Within HSE, Tl₂SeO₃ (No. 5) is found to have a calculated E_g (direct) of 4.00 eV.

KBF₄ (No. 164) was studied in HSE, where its calculated E_g (direct) equals 10.35 eV.